Calculated properties

Formula; Symmetry; Case; Method; Result
AuI4KO12; P1; temperature: 300 K; r2SCAN; "median free path (heat carriers) 11 nm; median speed (heat carriers) 1.6 km/s; median lifetime (heat carriers) 6.2 ps"
Rh5Sr2Zn12; R-3m; -; r2SCAN; "permittivity at 633 nm (ε1) -3.7; permittivity at 633 nm (ε2) 16"